Simulation summary

CeMoO₄Br in Pc by r²SCAN+U -> Ce 5d orbital occupancy per atom 1.1, centroid of the occupied Ce 5d PDOS (E_VBM = 0) -4.41 eV, Ce 4f orbital occupancy per atom 1.2, centroid of the occupied Ce 4f PDOS (E_VBM = 0) -0.25 eV, Mo 4d orbital occupancy per atom 3.3, centroid of the occupied Mo 4d PDOS (E_VBM = 0) -6.11 eV